Simulation summary

| formula | symmetry | functional | remark | result |
|---|---|---|---|---|
| B2 TlLi | - | DFT-r2SCAN | - | cell volume 40.92 Å³; number of atoms in the cell 2 |
| InScN₂ | R-3m, No. 166 | PW91 | - | cell volume (hexagonal axes) 148.5 Å³; number of formula units Z 3 |
| MoSSe | P3m1, No. 156 | GFN1-xTB (tight binding) | doubtful: it relaxed to a cell whose proportions differ from the given one's by over 8% | cell volume (12 atoms) 228.3 Å³ |
| AlGeAsO₆ | Pmn2₁, No. 31 | r2SCAN+rVV10 | - | cell volume (18 atoms) 164.0 Å³ |
| Pt8Ag14F | P2/m | DFT-r2SCAN | - | cell volume 374.4 Å³; number of formula units Z 1 |
| CoAgCu3 | Imm2 | DFT-PBE | - | cell volume (Z = 2) 130.1 Å³ |
| Sc2PtB | R-3m | DFT-r2SCAN | - | cell volume (hexagonal axes, 12 atoms) 205.8 Å³ |
| Cs2ThI6 | P-3m1 | r2SCAN+D4 | - | cell volume 433.2 Å³; number of formula units Z 1 |
| Cr3Ir7 | C2/m | DFT-PBEsol | - | cell volume (Z = 2) 267.0 Å³ |
| chalcopyrite magnesium silicon arsenide | - | DFT-PBEsol | - | cell volume (16 atoms) 374.1 Å³ |
| skutterudite iridium triphosphide | Im-3, No. 204 | DFT-r2SCAN | - | cell volume 520.3 Å³; number of formula units Z 8 |
| BaEr2ZnO5 | Pnma | DFT-r2SCAN | - | cell volume (Z = 4) 484.2 Å³ |
| AlNi₅ | Pmmn, No. 59 | MACE-MPA-0 (machine-learned potential) | - | cell volume (Z = 2) 134.1 Å³ |
| FePd | R-3m, No. 166 | MACE-MPA-0 (machine-learned potential) | - | cell volume (hexagonal axes, 6 atoms) 84.51 Å³ |
| Tm₉Ca₄O₈H₄F₁₅ | P6₃mc, No. 186 | DFT-r2SCAN | - | cell volume (Z = 2) 981.6 Å³ |
| MgZnSeS | P3m1 | DFT-r2SCAN | - | cell volume 91.20 Å³; number of atoms in the cell 4 |
| MnAsSeS₃ | P-1, No. 2 | rev-vdW-DF2 | - | cell volume 236.8 Å³; number of formula units Z 2; volume per atom 19.73 Å³ |
| Ag5S3 | P-1 | r2SCAN+rVV10 | - | cell volume (Z = 2) 311.8 Å³; volume per atom 19.49 Å³ |
| Zr₃Se₂ | I4/mmm, No. 139 | r2SCAN+D3(BJ) | - | cell volume (10 atoms) 214.5 Å³; volume per atom 21.45 Å³ |
| CdHgSe2 | R3m | DFT-PBEsol | - | cell volume (hexagonal axes) 342.4 Å³; number of atoms in the cell 12; volume per atom 28.53 Å³ |
| TiZrSiGe | Pmm2, No. 25 | DFT-r2SCAN | - | cell volume 68.58 Å³; number of formula units Z 1 |
| W₄Al | I4/m, No. 87 | DFT-HSE06 | - | cell volume (10 atoms) 155.7 Å³; volume per atom 15.57 Å³ |
| Si₄GeC₃ | P-43m, No. 215 | rSCAN | - | cell volume 101.4 Å³; number of atoms in the cell 8; volume per atom 12.68 Å³ |
| GaIn₄P₄Sb | R3m, No. 160 | DFT (LDA) | - | cell volume (hexagonal axes) 761.9 Å³; number of formula units Z 3; volume per atom 25.40 Å³ |
| ThAlCsTe₄ | P2₁/m, No. 11 | r2SCAN+rVV10 | - | cell volume 528.1 Å³; number of atoms in the cell 14 |
| tetragonal Mo2B | I4/mcm | DFT-r2SCAN | - | cell volume 146.2 Å³; number of atoms in the cell 12 |
| Cu₂SrGe₂ | I4/mmm, No. 139 | r2SCAN+SOC | - | cell volume (Z = 2) 184.2 Å³ |
| TeCl₄ (tellurium tetrachloride) | C2/c, No. 15 | r2SCAN+D4 | - | cell volume 2405 Å³; number of atoms in the cell 80 |
| Hf₄CO | I4₁md, No. 109 | MS0 | - | cell volume (24 atoms) 371.4 Å³ |
| AlZrNi₂ | P6₃/mmc, No. 194 | DFT-r2SCAN | - | cell volume 115.8 Å³; number of atoms in the cell 8 |
| Ni2AgSn6 | C2/m | PET-MAD-S 1.6 (machine-learned potential) | - | cell volume 388.3 Å³; number of atoms in the cell 18 |
| BiInScO₂ | I4mm, No. 107 | MS1 | - | cell volume (10 atoms) 184.5 Å³; volume per atom 18.45 Å³ |